According to PBEsol, AsBaLi in P6₃/mmc, No. 194 has a unit-cell volume (6 atoms) of 158.6 Å³.